DFT results

orthorhombic Ru3GaAl2 (#65) by SevenNet-0 (machine-learned potential) → compression modulus 173 GPa